Simulation summary

Calculations on CuAlGe₂O₆ (R3) (at 8 GPa) with DFT-HSE06 yield a calculated VBM–CBM gap of 2.12 eV.

Calculations on Mg₂Pb₃S₃Se₂ (R-3m) with DFT-HSE06 yield a calculated VBM–CBM gap of 1.04 eV.

With DFT-HSE06, we obtain for ordered Rb₀.₂K₀.₈H (C2/m) a calculated VBM–CBM gap of 4.32 eV.

Calculations on lanthanum magnesium zinc selenide (La₂MgZnSe₅) (Cmc2₁) with DFT-HSE06 yield a calculated VBM–CBM gap of 1.72 eV.

Calculations on InAl₅As₃P₃ (P3m1) with DFT-HSE06 yield a calculated VBM–CBM gap of 1.31 eV.

With DFT-r2SCAN, we obtain for titanium carbide (TiC) (P-6m2) (on the lattice of TiN) a calculated VBM–CBM gap of 0.00 eV.

Calculations on InSn(BF₄)F₂ (C2) with DFT-HSE06 yield a calculated VBM–CBM gap of 3.73 eV.

Calculations on cadmium beryllium selenide (Cd₄BeSe₅) (I-4) with DFT-HSE06 yield a calculated VBM–CBM gap of 1.97 eV.

Calculations on intermetallic La₂ScCu (P4mm) with DFT-r2SCAN yield a calculated VBM–CBM gap of 0.00 eV.

Calculations on ordered Mg₀.₅Hg₀.₅GeAs₂ (I-4) with PBEsol+D3 yield a calculated VBM–CBM gap of 0.00 eV.

Calculations on nickel tin antimonide (Ni₂Sn₂Sb) (P2₁/m) with DFT-r2SCAN yield a calculated VBM–CBM gap of 0.00 eV.

With DFT-HSE06, we obtain for a (001)-oriented film of intermetallic SrMgZn (about 8 Å thick (on the ordered crystal's own axes), with Eu for the outermost Sr) a calculated VBM–CBM gap of 0.00 eV.